DFT results

Crystal  Space group  System  Theory  Remark  Calculated energy band gap [eV]  experiment
inverse perovskite Sr3GeO  Pnma  under uniaxial strain of +2.4% in the [010] direction, other dimensions fixed  HSE06 hybrid DFT  doubtful: the k-mesh, or the interpolation on it, may be too coarse  0.8  -
InTiVCl6 (indium titanium vanadium chloride)  C2/c  -  HSE06 hybrid DFT  -  2.1  -
ferruccite (NaBF4)  Cmcm  -  HSEsol  -  10.4  -
Fr2CuAgTiS4  C222  -  GGA-PBEsol  -  1.5  -
Sn2Cd2S3Se  P4/mmm  -  HSE06 hybrid DFT  -  0.0  -
Ba3Al2As4 (barium aluminum arsenide)  Pnma  -  HSE06 hybrid DFT  -  1.8  -
CsRbCu2SSe  Amm2  -  HSE06 hybrid DFT  -  2.7  -
CsCd4As3  P4/mmm  -  evGW0@r2SCAN  -  0.7  -
Ag3Pb4F12 (silver lead fluoride)  Im-3  -  r2SCAN meta-GGA  -  0.0  -
NaCl-type caesium fluoride  -  -  r2SCAN0  -  8.5  band gap 9.9 eV (rocksalt)
CdBe4Te5 (cadmium beryllium telluride)  I-4m2  -  HSE06 hybrid DFT  -  2.5  -
InAlPSb  Pmm2  on the lattice of InGaPSb  HSE06 hybrid DFT  -  0.9  -
K2SeI4  I4/mmm  shear strain of +2.25% between the [001] and [110] directions  WC  -  1.4  -
VCuSb (vanadium copper antimonide)  I4/mmm  -  r2SCAN meta-GGA  -  0.0  -
α-diarsenic tritelluride  -  shear strain of +3% between the [001] and [010] directions  HSE06+D3(BJ)  -  0.7  unstrained As2Te3 (monoclinic, C2/m): band gap 1.0 eV (0 K)
Al8P3As4Sb  Pm  -  r2SCAN meta-GGA  -  1.0  -
Mn3NbFe2  P4/mmm  -  HISS  -  0.0  -
Ni2Cu3Al3 intermetallic  P-62m  -  optB88-vdW  -  0.0  -
Sr2PdTiO6 (strontium palladium titanium oxide)  P21/c  -  HSE06 hybrid DFT  -  2.4  -
Hf2SnSe6  P-3m1  +1.5% biaxial strain in the (0001) plane, other dimensions held  HSE06+D3  -  1.3  -
ordered spinel Li2NiGe3O8  -  -  HSE06 hybrid DFT  -  4.9  -
HgTlPbAs  P3m1  -  HSE06 hybrid DFT  -  0.0  -
Cd3ZnS3Se  P4/mmm  -  HSEsol  -  0.0  -
TaMo2SiC4  P3m1  -  HSE06 hybrid DFT  -  0.0  -
SrCdTc2O8 (strontium cadmium technetium oxide)  I-4  -  HSE06 hybrid DFT  -  1.4  -
K12(AsO5)(AsO4)3  P1  -  HSE06 hybrid DFT  -  5.0  -
Ni3InP5 (nickel indium phosphide)  P2/m  spin-paired calculation  r2SCAN+rVV10  -  0.0  -
C16H11ClO  P1  +1% biaxial strain parallel to (001)  rVV10  -  2.1  -
CsSnSe3 (cesium tin selenide)  P-1  -  DSH  -  2.7  -
CuAlSnSe4 (copper aluminum tin selenide)  I-4  -  r2SCAN+rVV10  -  0.9  CuAlSnSe4 (tetragonal): band gap 1.9 eV
Zr3VFe8 intermetallic  R3m  -  r2SCAN meta-GGA  -  0.0  -
CsAgBaCl4 (cesium silver barium chloride)  P21/m  -  HSE06 hybrid DFT  -  4.7  -